r2SCAN run on ScWN3 [R3c] finished: ab-plane hole mass = 1.9 m_e, m_h* along c = 1.7 m_e
r2SCAN run on calcium zinc germanide CaZn2Ge2 [C2/m] (remark: doubtful) finished: electron-phonon resistivity at 300 K = 62.5 μΩ cm
r2SCAN+rVV10 with HSE06 band edges run on 2H-tungsten(IV) sulfide [P63/mmc], Co interstitial defect (Co_i), in the growth that favours it most finished: formation energy (E_F = E_g/2) = 1.52 eV
r2SCAN run on intermetallic ZrAu2Zn3 [P6/mmm] finished: g(E_F) = 0.33 per eV per atom
r2SCAN with HSE06 band edges run on Er deposited on SiGe(100) (remark: 4f levels left out) finished: n-type barrier height = 0.249 eV, p-type barrier height = 0.786 eV
r2SCAN run on VCo6Ga [P4/mmm] finished: shear modulus = 83.8 GPa, Young's modulus E = 211 GPa, Poisson's ratio ν = 0.26, crystal density = 8.72 g cm⁻³, inverse volume compressibility = 144 GPa, universal elastic anisotropy index = 2.3
r2SCAN run on intermetallic Nb6AlSn [Pm-3] finished: crystal density = 8.09 g cm⁻³, formation energy with respect to competing phases = 23 meV per atom, cohesive energy of the solid = 5.90 eV per atom, N(E_F) = 1.29 per eV per atom
r2SCAN + spin-orbit coupling run on manganese vanadium selenide MnVSe4 [C2/m] finished: orbital moment μ_L of V for b-axis magnetisation = -0.024 Bohr magnetons
r2SCAN + spin-orbit coupling run on potassium beryllium indium fluoride KBe2InF8 [C2/m] finished: SOC-corrected r2SCAN band gap = 5.88 eV
r2SCAN+SOC run on Hf4C2AsSe [P-6m2] finished: electronic DOS in a window of about ±0.2 eV centered on the Fermi energy = 0.316 states/eV per atom
r2SCAN+U run on lithium protactinium plutonium chloride Li2PaPuCl8 [P-1] finished: transport spin polarization = 100 %
r2SCAN+rVV10 with dielectric-dependent hybrid r2SCAN band edges run on I-42d MgGeAs2(001) on F-43m ZnTe(100) (remark: not checked against measurements) finished: VBO (film − the substrate) = -0.35 eV, CBO (film − the substrate) = -0.96 eV
r2SCAN run on intermetallic Sc3NbAl8 [R3m] finished: volume-normalized absorption cross section of a small nanosphere in water (400–700 nm) = 12 μm²/μm³, volume-normalized absorption cross section of a small nanosphere in water (700–1350 nm) = 3.4 μm²/μm³
r2SCAN run on ordered Hg0.375Cd0.625S0.875Se0.125 [P3m1] finished: effective mass of electrons = 0.08 m_e
r2SCAN run on yttrium rhodium antimonide Y4RhSb [C2/c] finished: magnetization = 0.00 T, Fermi-level spin polarization = -23 %
HSE06 run on LiVOF4 [P21/c] finished: theoretical band-gap energy = 5.31 eV